Simulation summary

PNH2F2 [No. 14] | r²SCAN+D4 | net moment: 0.00 μB/formula unit
Ti3GeO8 [No. 91] | r²SCAN | magnetic moment per formula unit: 0.00 μB
RuSi2O6 [P21/c] | r²SCAN | magnetic moment: 0.00 μB per formula unit
MnFeIr2Co2Ga2 [No. 115] | PBEsol | net moment per formula unit: 9.04 μB
In2SeS [C2/c] | r²SCAN+rVV10 | total spin moment: 0.00 μB/formula unit
Co3RhN [No. 221] | r²SCAN | net moment: 6.60 μB/formula unit
LiAgTe [No. 129] | r²SCAN+rVV10 | net moment per formula unit: 0.00 μB
BaFe2P2O8 [No. 2] | r²SCAN (remark: other calculations of this phase find no net moment) | magnetic moment: 8.00 μB/formula unit
CrRh4CuAl2 [No. 123] | PBEsol (remark: other calculations of this phase find no net moment) | magnetic moment per formula unit: 2.22 μB
BaPdAu [P63/mmc] | r²SCAN+rVV10 | net magnetic moment: 0.00 μB per formula unit
BaMgTa2O6 [Fm-3m] | PBEsol | total magnetic moment: 0.00 μB per formula unit
Y4AuS2 [No. 63] | r²SCAN | magnetic moment: 0.00 μB/formula unit